First-principles data

r2SCAN predicts that Mn₆Fe₇ (space group R3̄m) has a volume of the conventional unit cell (hexagonal axes) of 500.8 Å³ and a number of atoms in the cell of 39.
r2SCAN predicts that Ca₄EuO₅ (space group I4/m) has a unit cell volume (Z = 2) of 286.8 Å³ and a volume per atom of 14.34 Å³.
r2SCAN gives Gd₂PtBi (space group Pm3̄m) a unit cell volume of 407.0 Å³ and a number of formula units Z of 4.
EAM (force field) gives W₂CoPt₄Cu (space group P4/mmm) a unit cell volume of 116.7 Å³ and a number of formula units Z of 1.
r2SCAN gives Cu3Au-type Pt₃Zn a cell volume V of 59.12 Å³ and a number of atoms in the cell of 4.
r2SCAN gives NbCrPt₁₄ (space group P1̄) (remark: doubtful) a cell volume V (Z = 1) of 244.4 Å³.
r²SCAN+rVV10 predicts that In₃HfBr₇ (space group Cm) has a cell volume V of 759.2 Å³ and a number of formula units Z of 2.
MACE-MPA-0 (machine-learned potential) gives L10 CoNi (space group P4/mmm) a volume of the unit cell of 21.92 Å³, a number of atoms in the cell of 2 and a volume per atom of 10.96 Å³.